BaGeTeO6 (space group P-6c2), F on O's site by HSE06 => E(+/0) - E_VBM 3.68 eV, E_CBM - E(+/0) 1.27 eV, E(0/-) - E_VBM 3.70 eV, E_CBM - E(0/-) 1.25 eV
Ge₂MgO₇Sr₂ melilite, Ge antisite on the Mg site (Ge(Mg)) by HSE06 (remark: further charges may be stable) => E(2+/0) - E_VBM 3.96 eV, E_CBM - E(2+/0) 1.53 eV